DFT results

We ran HSE on a gate stack of 6 nm HfO$_{2}$ on 1.25 nm SiO$_{2}$ with isolated Zr dopants in the HfO$_{2}$ and found that its binding energy is 0.000 eV.